compound, space group, theory, valence band effective density of states Nv at 300 K [per cm³], separation of the two highest valence bands in the VBM spin channel [eV], E_VBM − E_VBM(opposite spin) [eV]
Li2ScPuSe4, P2/m, r2SCAN, 2.9e+19, 0.33, 1.19
tetragonal Ba1 Fe1 O10 Si4, "P4/nmm, tetragonal", r2SCAN+U, 9.7e+20, 0.00, 0.22
triclinic C14H20N2NiO8S2, "P-1, triclinic", r2SCAN+rVV10, 5.4e+20, 0.40, 0.28
orthorhombic Li1 Pa1 S4 Y1, "Imma, orthorhombic", r2SCAN+rVV10, 4.9e+20, 0.05, 2.31
rhombohedral Ba3 Ca1 O6 Rh1, "R-3c, rhombohedral", r2SCAN, 2.4e+20, 0.02, 0.16
monoclinic F7 Rb3 Rh1, "Cm, monoclinic", r2SCAN, 6e+20, 0.00, 0.29
rhombohedral Cd1 F6 Li2 Ni1, "R3, rhombohedral", r2SCAN+U, 2.5e+21, 0.00, 0.06